First-principles data

formula & symmetry & functional & theoretical optical bandgap at the G0W0/BSE level [eV] & lowest direct exciton energy (G0W0+BSE) [eV] & theoretical exciton binding energy included in the optical gap [eV] \\
\hline
potassium tetrafluoroaurate & I4/mcm, #140 & G0W0 with the Bethe-Salpeter equation (from r²SCAN) & 2.60 & 2.62 & 4.26 \\